DFT-HSE06 run on YOF (Pnma, No. 62), S dopant on a F site (S_F) (remark: further charges may be stable) finished: transition level (3+/+) above E_v = 1.43 eV, transition level (3+/+) below E_c = 5.23 eV, transition level (+/-) above E_v = 2.26 eV, transition level (+/-) below E_c = 4.40 eV